First-principles data

r2SCAN+rVV10 shifted to the HSE06 gap predicts that Mg4GeSe6 (space group Cc) has a RI at 589 nm (close to the ab-plane normal) of 2.43, a refractive index at 589 nm for light polarized along b of 2.48 and a refractive index n at 7° from [100] (λ = 589 nm) of 2.48.

the study of a defect (r2SCAN, against HSE06's band edges) gives Sb_Ti in Ca2TiSnO6 (space group P2_1/c) a defect formation energy at mid-gap under the most favorable growth conditions of -0.86 eV.

r²SCAN gives Zr6CoAu2 (space group P-62m) a K_0 of 123 GPa.

r²SCAN gives La2Pt3Cu (space group Fmmm) an optical reflectivity R at 450 nm of 52 %, an optical reflectivity R at 550 nm of 52 %, an optical reflectivity R at 633 nm of 47 % and an optical reflectivity R at 650 nm of 46 %.

r²SCAN predicts that La3Rh (space group Pnma) has a J_s of 0.056 T and a degree of spin polarisation at the Fermi energy of 6 %.

r²SCAN predicts that BaPtGa (space group P2_13) has a bare conduction-electron plasma energy E_p of 3.17 eV, an energy of the lowest-lying plasmon of 10.06 eV, an opaque-surface solar absorptance α_sol of 54 %, a visible transmittance T_vis at a film thickness of 10 nm of 29 % and an interband ε_2 averaged over 800–2500 nm of 16.

r²SCAN predicts that LaRh2B2 (space group I4/mmm) has a lanthanum 5d density of states at the Fermi energy per eV per lanthanum atom of 0.53, a lanthanum 4f density of states at the Fermi energy per eV per lanthanum atom of 0.084, a rhodium 4d density of states at the Fermi energy per eV per rhodium atom of 0.20 and a boron 2p density of states at the Fermi energy per eV per boron atom of 0.18.

r²SCAN gives Ta4Al5 (space group I4/mmm) a K_0 of 159 GPa.

r2SCAN+rVV10 gives the (21-31) surface of Zr6SiBr12 (space group R-3) a surface energy of 0.3 J/m2.

r²SCAN gives perovskite CaZrS3 (space group Pnma) a formation enthalpy of -2.0 eV atom⁻¹.

HSE gives Rb2RhAgH6 (space group P-3m1) a calculated E_g^dir of 3.37 eV and a calculated band gap including spin-orbit coupling of 3.35 eV.

r²SCAN predicts that amorphous B10Co5Fe75P10 (remark: a learned potential made the glass) has an isochoric specific heat capacity from harmonic phonons at 100 K of 0.240 J g⁻¹ K⁻¹, an isochoric specific heat capacity from harmonic phonons at 150 K of 0.338 J g⁻¹ K⁻¹, an isochoric specific heat capacity from harmonic phonons at 200 K of 0.393 J g⁻¹ K⁻¹, an isochoric specific heat capacity from harmonic phonons at 250 K of 0.426 J g⁻¹ K⁻¹, an isochoric specific heat capacity from harmonic phonons at room temperature of 0.447 J g⁻¹ K⁻¹ and an isochoric specific heat capacity from harmonic phonons at 400 K of 0.471 J g⁻¹ K⁻¹.

r2SCAN+rVV10 predicts that GeC (space group P6_3/mmc) has a lattice constant a of 3.215 angstrom, a crystal density of 4.357 g/cm3, an average distance from each atom to its closest neighbor of 1.856 angstrom, a minimum first-shell distance around C of 1.856 angstrom and a largest C–ligand distance in the first coordination shell of 1.856 angstrom.

r2SCAN+rVV10 predicts that RbUI2Br8 (space group P-1) has an effective mass of holes at 12° to the a-axis of 5.0 mₑ, a hole mass 21° off the (010) normal of 8.0 mₑ and a hole effective mass at 10° from the normal to the ab plane of 31 mₑ.

r²SCAN predicts that Ni9ZnSi2 (space group P4/mmm) has a NN Ni–Si separation of 2.41 angstrom, a shortest Ni–Ni bond length of 2.44 angstrom and a NN Ni–Zn separation of 2.47 angstrom.

r²SCAN gives CoNiSb (space group P4/nmm) a formation enthalpy of 0.1 eV atom⁻¹.